Calculated properties

Crystal, Symmetry, Theory, Orbital moment μL of Co for spins parallel to the c axis [Bohr magnetons], m_orb(Co) for M ∥ a [Bohr magnetons]
Mg2CoPd9, P4/mmm, r2SCAN with spin–orbit coupling, 0.080, 0.079